DFT results

Calculations on the (010) face of ordered SrTe0.75Se0.25 [P2/c] (Sr2TeSe-terminated, with Sr2Te2 beneath) with r2SCAN+rVV10 yield an energy of occupied surface states above the valence band maximum of 0.24 eV and a direction-averaged surface stress (tensile positive) of 0.5 N/m.